- ZrMgY (Pmmn, #59): DFT (r2SCAN) R at λ = 450 nm 61 %, R at λ = 550 nm 65 %, R at λ = 633 nm 65 %, R at λ = 650 nm 65 %